monoclinic ScAgCl$_4$ (P2/c); DFT-HSE06; calculated band-gap energy 3.86 eV